Calculated properties

Crystal	Symmetry	Method	Formation energy from the elements [eV/atom]
Pd3Pt4Zn	C2/m	DFT (r2SCAN)	-0.2
As3 Cu4 Hg4 P1	I4mm, no. 107	DFT (r2SCAN)	0.2